Calculated properties

r²SCAN+rVV10 run on Ba₁₂FeSi₃S₂₀ (Pm) finished: rms vibrational amplitude of Ba in the a direction at 298 K = 0.112 Å, root-mean-square displacement of barium atoms along b at 298 K = 0.100 Å, u_rms,∥c(Ba, 298 K) = 0.106 Å, rms vibrational amplitude of Fe in the a direction at 298 K = 0.094 Å, root-mean-square displacement of iron atoms along b at 298 K = 0.086 Å, u_rms,∥c(Fe, 298 K) = 0.100 Å
r2SCAN run on SrS₂ (I4/mcm) finished: u_rms,∥c(Sr, 298 K) = 0.091 Å, Sr RMS displacement ⊥ c at 298 K = 0.100 Å, u_rms,∥c(S, 298 K) = 0.105 Å, S RMS displacement ⊥ c at 298 K = 0.099 Å
r2SCAN run on Ba₂CaB₆O₁₂ (R3̄) finished: u_rms,∥c(Ba, 298 K) = 0.113 Å, Ba RMS displacement ⊥ c at 298 K = 0.089 Å, u_rms,∥c(Ca, 298 K) = 0.101 Å, Ca RMS displacement ⊥ c at 298 K = 0.089 Å, u_rms,∥c(B, 298 K) = 0.121 Å, B RMS displacement ⊥ c at 298 K = 0.083 Å
r²SCAN+U run on Ba₂FeO₃F (P4/nmm) finished: u_rms,∥c(F, 298 K) = 0.117 Å, F RMS displacement ⊥ c at 298 K = 0.135 Å
r²SCAN+U run on AgCuCrF₆ (C2/c) finished: rms vibrational amplitude of Ag in the a direction at 298 K = 0.138 Å, root-mean-square displacement of silver atoms along b at 298 K = 0.132 Å, u_rms,∥c(Ag, 298 K) = 0.113 Å, rms vibrational amplitude of Cu in the a direction at 298 K = 0.109 Å, root-mean-square displacement of copper atoms along b at 298 K = 0.101 Å, u_rms,∥c(Cu, 298 K) = 0.142 Å
r2SCAN run on DyGaO3 (Pnma) finished: rms vibrational amplitude of O in the a direction at 298 K = 0.071 Å, root-mean-square displacement of oxygen atoms along b at 298 K = 0.073 Å, u_rms,∥c(O, 298 K) = 0.072 Å
r²SCAN+U run on Li2NiO3 (C2/m) finished: rms vibrational amplitude of O in the a direction at 298 K = 0.066 Å, root-mean-square displacement of oxygen atoms along b at 298 K = 0.066 Å, u_rms,∥c(O, 298 K) = 0.067 Å
r2SCAN run on LaAuOSe (Cmme) finished: rms vibrational amplitude of O in the a direction at 298 K = 0.082 Å, root-mean-square displacement of oxygen atoms along b at 298 K = 0.084 Å, u_rms,∥c(O, 298 K) = 0.098 Å, rms vibrational amplitude of Se in the a direction at 298 K = 0.099 Å, root-mean-square displacement of selenium atoms along b at 298 K = 0.110 Å, u_rms,∥c(Se, 298 K) = 0.092 Å